[PET-MAD-S 1.6 (machine-learned potential)] Hg2SSe [Cm]: unit cell volume = 670.6 Å³, number of formula units Z = 6
[PET-OMat-S (machine-learned potential)] SrPb4Se4S [Immm]: unit cell volume (Z = 2) = 594.4 Å³